DFT results

crystal; symmetry; system; method; remark; result; experiment
Nb3 O24 Y11; P1; -; DFT (r2SCAN); signs depend on the cell's orientation; "piezoelectric strain coefficient (d11) -1.3 pC/N; piezoelectric strain coefficient (d12) 0.0 pC/N; piezoelectric strain coefficient (d13) -0.6 pC/N; piezoelectric strain coefficient (d14) -6.4 pC/N; piezoelectric strain coefficient (d15) 0.6 pC/N; piezoelectric strain coefficient (d16) -0.3 pC/N"; -
NiSi (nickel monosilicide); Pmmn; evaluated at temperature T = 600 K; DFT (r2SCAN); -; "frequency below which heat is carried in 100 nm grains (50%) 116 cm-1; frequency below which heat is carried in 100 nm grains (90%) 207 cm-1"; -
Ag5PTe2S4; Amm2; -; r2SCAN+SOC; The undoped crystal's own electrons and holes change the coefficient by 10 μV/K or more up to 10²⁰ per cm³ at 300 K, up to 10²¹ at 600 K and up to 10²¹ at 900 K, and the second set's often at heavier doping and lower temperature too. Those values, of which some even have their sign reversed, hang on the overlap, and on giving electrons and holes the same relaxation time. r2SCAN can close a real gap. HSE06 gives these bands a gap of 0.16 eV; "undoped Seebeck coefficient (a, 300 K) 157 μV/K; undoped Seebeck coefficient (a, 600 K) 262 μV/K; undoped Seebeck coefficient (a, 900 K) 275 μV/K; undoped Seebeck coefficient (b, 300 K) -28 μV/K; undoped Seebeck coefficient (b, 600 K) -17 μV/K; undoped Seebeck coefficient (b, 900 K) -8 μV/K"; -
MnCO3; P2/c; -; r2SCAN+U shifted to the HSE06 gap; -; "refractive index at long wavelengths 1.73; electronic permittivity 3.01; refractive index at 589 nm 1.76; birefringence at long wavelengths 0.219; birefringence at 589 nm 0.233; Abbe number 47"; "MnCO3 (calcite type, R-3c): refractive index = 1.738 (geometric mean of ordinary (twice) and extraordinary indices); MnCO3 (rhodochrosite, R-3c): size of the birefringence = 0.22 (at 589 nm)"